r2SCAN+rVV10 predicts that RbFeSe2 (C2/c) (at 300 K) has a lattice thermal conductivity κL of 1.3 W m-1 K-1, a monoisotopic lattice thermal conductivity of 1.3 W m-1 K-1, a lattice thermal conductivity κL for 100 nm grains of 1.1 W m-1 K-1, a lattice thermal diffusivity (D_lat) of 0.96 mm²/s, a CV of 1.36 MJ/(m³ K) and a heat-capacity-weighted anharmonic phonon linewidth as a percentage of frequency of 2.5.
r2SCAN predicts that trigonal BaO6PdW (P312, trigonal) (at a temperature of 300 K) has a κ_lat (a axis) of 4.4 W m-1 K-1, a LTC along the b-axis of 4.4 W m-1 K-1 and a lattice thermal conductivity κl in the c direction of 2.6 W m-1 K-1.
r2SCAN predicts that Zn2TeO5 (C2/c) (at 300 K) has a κ_lat (a axis) of 3.3 W m-1 K-1, a LTC along the b-axis of 2.6 W m-1 K-1 and a lattice thermal conductivity κl in the c direction of 4.0 W m-1 K-1.
r2SCAN gives triclinic KNdO8S2 (P-1, triclinic) (at a temperature of 300 K) a κ_lat (a axis) of 1.0 W m-1 K-1, a LTC along the b-axis of 1.1 W m-1 K-1 and a lattice thermal conductivity κl in the c direction of 0.81 W m-1 K-1.
r2SCAN+U gives Ba3MnRu2O9 (P-3m1) (at 600 K) a lattice thermal conductivity κL of 2.5 W m-1 K-1, a monoisotopic lattice thermal conductivity of 2.5 W m-1 K-1, a lattice thermal conductivity κL for 100 nm grains of 2.1 W m-1 K-1, a lattice thermal diffusivity (D_lat) of 0.84 mm²/s, a CV of 2.95 MJ/(m³ K) and a heat-capacity-weighted anharmonic phonon linewidth as a percentage of frequency of 5.1.
r2SCAN gives Ag4SiO4 (P42/n) (at 300 K) a κ_lat (a axis) of 1.1 W m-1 K-1, a LTC along the b-axis of 1.1 W m-1 K-1 and a lattice thermal conductivity κl in the c direction of 0.82 W m-1 K-1.
r2SCAN+rVV10 predicts that HgVO3 (P-1) (at 300 K) has a κ_lat (a axis) of 3.5 W m-1 K-1, a LTC along the b-axis of 1.3 W m-1 K-1 and a lattice thermal conductivity κl in the c direction of 1.7 W m-1 K-1.
r2SCAN predicts that orthorhombic MnS5Sr2Y (Cmc21, orthorhombic) (at a temperature of 600 K) has a lattice thermal conductivity κL of 0.80 W m-1 K-1, a monoisotopic lattice thermal conductivity of 0.80 W m-1 K-1, a lattice thermal conductivity κL for 100 nm grains of 0.74 W m-1 K-1, a lattice thermal diffusivity (D_lat) of 0.47 mm²/s, a CV of 1.70 MJ/(m³ K) and a heat-capacity-weighted anharmonic phonon linewidth as a percentage of frequency of 7.1.